Simulation summary

Formula & Space group & Method & E_f [eV/atom] \\
\hline
orthorhombic Ca3Mg2Zn & Cmcm & r²SCAN & -0.1 \\
tetragonal Ta4Nb5Rh & P4/mmm & r²SCAN & -0.1 \\